Simulation summary

r²SCAN run on CdTa2O6 (cadmium metatantalate) (P42/mnm) finished: volume of the unit cell (18 atoms) = 223.2 Å³
PET-MAD-S 1.6 (machine-learned potential) run on WIn6O12 (R-3) finished: unit cell volume (hexagonal axes) = 702.3 Å³, number of formula units Z = 3
PET-OMAD-S (machine-learned potential) run on Cd4ZnHgS6 (Cm) finished: volume of the unit cell (24 atoms) = 571.2 Å³
GGA-PBEsol run on SnV3Ge5 (C2) finished: cell volume V (Z = 2) = 271.1 Å³, volume per atom = 15.06 Å³
r²SCAN run on elpasolite cesium lithium lanthanum chloride (Fm-3m) finished: volume of the conventional unit cell (40 atoms) = 1234 Å³
r²SCAN+rVV10 run on hcp elemental cadmium finished: unit cell volume (2 atoms) = 42.96 Å³
PET-OMAD-S (machine-learned potential) run on In3P2As (C222) finished: unit cell volume (24 atoms) = 631.6 Å³, volume per atom = 26.32 Å³
HISS run on VNa2S2F (C2/m) finished: volume of the conventional unit cell (12 atoms) = 197.8 Å³
PET-MAD-S 1.6 (machine-learned potential) run on InZn (I41/amd) finished: volume of the conventional unit cell (8 atoms) = 160.4 Å³
r²SCAN+rVV10 run on RbHgNpTe3 (Cmcm) finished: volume of the conventional unit cell = 863.0 Å³, number of atoms in the cell = 24, volume per atom = 35.96 Å³
GGA-PBEsol run on anti-K2NiF4-type Sr4Sb2O finished: unit cell volume = 417.4 Å³, number of formula units Z = 2, volume per atom = 29.81 Å³
r²SCAN+rVV10 run on Bi3Sr5N (P63/mcm) finished: volume of the conventional unit cell = 576.4 Å³, number of atoms in the cell = 18
optPBE-vdW run on Rb5HBr3F (Cm) finished: cell volume = 703.0 Å³, number of formula units Z = 2
GGA-PBEsol run on ReGaRaN4 (I-4) finished: unit cell volume = 258.6 Å³, number of formula units Z = 2
r²SCAN run on RbCs2SbF6 (Fm-3m) finished: volume of the conventional unit cell = 907.1 Å³, number of formula units Z = 4
r²SCAN run on Cd2GeSn3Se6 (C2/m) finished: cell volume = 599.6 Å³, number of formula units Z = 2
GGA-PBE run on Be2Co3Hf (P6/mmm) finished: volume of the conventional unit cell = 67.74 Å³, number of atoms in the cell = 6
SCAN run on CrB-type yttrium monosilicide finished: unit cell volume = 173.0 Å³, number of atoms in the cell = 8
PBE+D3(BJ) run on trigonal Te (P3121) finished: unit-cell volume (3 atoms) = 95.74 Å³
r²SCAN run on SrLa3SbSe4 (P2/m) finished: volume of the unit cell = 621.4 Å³, number of formula units Z = 2
vdW-DF3-opt2 run on orthorhombic PdSe2 (Pbca) finished: unit-cell volume (12 atoms) = 240.2 Å³, volume per atom = 20.02 Å³
PET-OMAD-S (machine-learned potential) run on Cd4SSe2Te (Cm) finished: unit cell volume = 457.9 Å³, number of formula units Z = 2, volume per atom = 28.62 Å³
PET-MAD-S 1.6 (machine-learned potential) run on PbAgSeF (P4/nmm) finished: unit cell volume (Z = 2) = 162.6 Å³, volume per atom = 20.33 Å³
r²SCAN run on SnPbTa6Zr3C7 (P3m1) finished: volume of the unit cell (18 atoms) = 248.4 Å³, volume per atom = 13.80 Å³
r²SCAN run on Al6VTa (Cmmm) finished: unit cell volume (16 atoms) = 241.6 Å³
SevenNet-0 (machine-learned potential) run on AlGaInSb3 (Pm) finished: unit cell volume = 333.6 Å³, number of formula units Z = 2
DFT-LDA run on HfSi3C4 (P3m1) finished: unit-cell volume = 92.13 Å³, number of atoms in the cell = 8
r²SCAN run on Pd9FeHf2 (P4/mmm) finished: conventional cell volume = 184.1 Å³, number of formula units Z = 1, volume per atom = 15.34 Å³
rev-vdW-DF2 run on Ge2InSbTe5 (P3m1) finished: unit cell volume = 280.6 Å³, number of formula units Z = 1
r²SCAN run on Co2Si (dicobalt silicide) (Pnma) (remark: doubtful) finished: conventional cell volume = 125.2 Å³, number of atoms in the cell = 12
r²SCAN run on Sr2Ag3AlSn4 (P-4m2) finished: unit cell volume = 253.0 Å³, number of atoms in the cell = 10
r²SCAN run on Ti3ScS6 (C2/m) finished: volume of the conventional unit cell (Z = 2) = 376.2 Å³